DFT results

According to r²SCAN, Ba4AuZn (P4/mmm) (on the lattice of Ba4CuZn) has a lowest q = 0 optical phonon frequency ν_opt (minus sign if imaginary) of 18.27 cm-1.